DFT results

Q: What does DFT (r2SCAN) give for SrMnO2 (P63mc)?
A: The total spin moment is 0.00 μB/formula unit.

Task: estimate the DFT (PBE) result for Sr2RhH5 (I4mm).
Answer: total spin moment 0.00 μB/formula unit

Task: estimate the DFT (r2SCAN) result for HfCdBi (P4/nmm).
Answer: total spin moment 0.00 μB/formula unit

Task: estimate the DFT (PBE) result for GdGa3O6 (C2/m) (remark: another spin order may be lower).
Answer: total spin moment 7.0 μB/formula unit